First-principles data

P63/mmc C(0001) on Fm-3m CaSe(100)
functional: r2SCAN+rVV10
shortest interfacial contact distance: 3.70 Å
interface dipole potential: -0.253 eV

α-MoB(001)/tetragonal AlInP2(100) [zincblende (110)] interface
functional: r2SCAN+rVV10
shortest interfacial contact distance: 1.94 Å
interface dipole potential: 0.130 eV

monoclinic MoO2(010)/PbFCl-type LaSF(001) interface, coincidence cell 2
functional: r2SCAN+rVV10
shortest interfacial contact distance: 2.26 Å
interface dipole potential: -0.0761 eV

P-6m2 WN(0001) on Cmc21 Si2N2O(010)
functional: r2SCAN+rVV10
shortest interfacial contact distance: 2.02 Å
interface dipole potential: 0.14 eV

tetragonal Pb2ZrTiO6(100) [perovskite (110)]/cubic Si(100) interface
functional: r2SCAN+rVV10
shortest interfacial contact distance: 1.66 Å

Cmcm YSi(001) on Pm-3m SrZrO3(100), fit 2
functional: r2SCAN+rVV10
shortest interfacial contact distance: 2.27 Å
interface dipole potential: 0.839 eV

trigonal SiTe2(0001)/trigonal PtS2(0001) interface
functional: r2SCAN+rVV10
shortest interfacial contact distance: 3.57 Å
interface dipole potential: -0.38 eV

Td-WTe2(001)/cubic PbTiO3(110) interface
functional: r2SCAN+rVV10
shortest interfacial contact distance: 2.94 Å
interface dipole potential: -0.155 eV

fcc Pd(100)/cubic CaS(100) interface
functional: r2SCAN+rVV10
shortest interfacial contact distance: 2.45 Å
interface dipole potential: 1.76 eV

cubic MgPd(100)/monoclinic NdSe2(100) interface
functional: r2SCAN+rVV10
shortest interfacial contact distance: 2.41 Å
interface dipole potential: -0.60 eV

Fm-3m Pb(111) on P-3m1 SrZn2P2(0001)
functional: r2SCAN+rVV10
shortest interfacial contact distance: 2.89 Å
interface dipole potential: -0.51 eV

P63/mmc Ta2GaC(0001) on R-3c GaF3(01-12)
functional: r2SCAN+rVV10
shortest interfacial contact distance: 2.03 Å
interface dipole potential: -1.78 eV